Simulation summary

Compound & Space group & System & Functional & Remark & Result \\
\hline
Nb6Mo & C2/m & - & r2SCAN & - & shear modulus G 27.9 GPa; Young's modulus 79.8 GPa; Poisson's ratio 0.43; volumetric mass density 8.79 g/cm³; hydrostatic bulk modulus 185 GPa; universal anisotropy index A^U 3.9 \\
lead zirconium oxide (PbZrO$_{3}$) & R$\bar{3}$ & free holes & HSE06 + spin-orbit coupling & - & Seebeck coefficient at 300 K and a carrier concentration of 1e+18 cm⁻³ 478 μV/K; Seebeck coefficient at 300 K and a carrier concentration of 1e+19 cm⁻³ 284 μV/K; Seebeck coefficient at 300 K and a carrier concentration of 1e+20 cm⁻³ 116 μV/K; Seebeck coefficient at 300 K and a carrier concentration of 1e+21 cm⁻³ 36 μV/K \\
ordered K$_{3}$AuSe$_{0.5}$S$_{1.5}$ & R3 & - & PET-OMAD-S (machine-learned potential) & - & compression modulus 20 GPa \\
F$_{6}$MnW & R$\bar{3}$ & - & r2SCAN+U & has imaginary modes & most imaginary phonon frequency -27 cm-1; highest phonon frequency ω$_{max}$ 636 cm-1 \\